r2SCAN+rVV10 gives trigonal Ba2CaSe3 [P-3m1] a convex hull distance ΔE_hull of 37 meV/atom, an E_coh of 4.80 eV per atom and a ρ_calc of 4.71 g/cc. r2SCAN meta-GGA predicts that the (001) surface of CaZrSi2O7 [C2] (ending in half a plane of O over Si) has a displacement of surface oxygen atoms away from the middle of the slab of 1.07 Å. r2SCAN meta-GGA predicts that orthorhombic Y2Fe3Ir2B4 [Fmmm] has a resistivity–mean free path product along the worst axis of 96.1 ×10⁻¹⁶ Ω m². r2SCAN meta-GGA predicts that Sc2Ni2Al [C2/c] has a shear modulus of 43.1 GPa, a Young's modulus of 115 GPa, a Poisson's ratio of 0.33, a ρ_calc of 4.85 g/cc, a K of 114 GPa and a universal elastic anisotropy index of 0.28.